Calculated properties

Formula  Symmetry  Method  Remark  Result
GaAl<sub>5</sub>N<sub>6</sub>  P31m  r2SCAN-L  -  conventional cell volume (Z = 1) 126.6 Å³
Rh<sub>2</sub>AsBi  P2<sub>1</sub>/c  r2SCAN+SOC  -  conventional cell volume (Z = 4) 297.3 Å³
AgNi<sub>2</sub>InSb  P3m1  vdW-DF-cx  -  conventional cell volume 84.42 Å³; number of atoms in the cell 5
AgMnIO6  P312  r²SCAN  -  conventional cell volume 113.6 Å³; number of formula units Z 1
antiperovskite Ca<sub>3</sub>PbO  -  MACE-MPA-0 (machine-learned potential)  -  conventional cell volume (5 atoms) 118.1 Å³
GeSbF<sub>5</sub>  C2/c  GGA-PBEsol  -  conventional cell volume 519.3 Å³; number of atoms in the cell 28
AlGa3N4  Pm-3m  GGA-PBEsol  -  conventional cell volume 73.19 Å³; number of formula units Z 1
LiBa<sub>4</sub>MnW<sub>2</sub>O<sub>12</sub>  P3m1  r2SCAN+U  -  conventional cell volume (40 atoms) 551.2 Å³
BSF  P21/m  r2SCAN+rVV10  -  conventional cell volume (6 atoms) 89.40 Å³; volume per atom 14.90 Å³
CuInGeO<sub>4</sub>  I-4  MACE-MPA-0 (machine-learned potential)  -  conventional cell volume 214.6 Å³; number of atoms in the cell 14
CdZn<sub>4</sub>Te<sub>5</sub>  I-4m2  r²SCAN  -  conventional cell volume 596.4 Å³; number of formula units Z 2
Ga<sub>2</sub>Ti<sub>5</sub>O<sub>3</sub>  P3m1  r²SCAN  -  conventional cell volume (Z = 1) 131.4 Å³
Nb<sub>4</sub>W<sub>3</sub>Mo<sub>2</sub>  P-3m1  HSE  -  conventional cell volume 148.3 Å³; number of atoms in the cell 9; volume per atom 16.48 Å³
Cu<sub>4</sub>Ag<sub>4</sub>Ge  I4/mmm  r2SCAN+D3(BJ)  -  conventional cell volume (Z = 2) 259.1 Å³
CoGa<sub>3</sub>  P4<sub>2</sub>/mnm  r²SCAN  -  conventional cell volume 244.5 Å³; number of atoms in the cell 16
MoRuIr₆Co₄  P-1, #2  r²SCAN  doubtful  conventional cell volume 159.6 Å³; number of atoms in the cell 12; volume per atom 13.30 Å³
Rb<sub>3</sub>K<sub>3</sub>Hg<sub>3</sub>TeSe<sub>2</sub>  Imm2  GGA-PBEsol  -  conventional cell volume 798.7 Å³; number of formula units Z 2; volume per atom 33.28 Å³
InGaAsSb  R3m  GGA-PBE  -  conventional cell volume (hexagonal axes, 12 atoms) 359.9 Å³; volume per atom 29.99 Å³
SrZn<sub>2</sub>  P6/mmm  r²SCAN  -  conventional cell volume 75.00 Å³; number of formula units Z 1
CrOF<sub>2</sub>  C2/c  r2SCAN+U+rVV10  -  conventional cell volume (16 atoms) 176.0 Å³; volume per atom 11.00 Å³
Ir<sub>2</sub>In<sub>2</sub>B  Immm  GGA-PBEsol  -  conventional cell volume 156.8 Å³; number of atoms in the cell 10; volume per atom 15.68 Å³
RhPtCuAl<sub>3</sub>  P4mm  r²SCAN  -  conventional cell volume (6 atoms) 81.23 Å³
C49 HfSi2  Cmcm  GGA-PBE  -  conventional cell volume 196.6 Å³; number of formula units Z 4
BaCuZn<sub>3</sub>  I4mm  r²SCAN  -  conventional cell volume (10 atoms) 210.0 Å³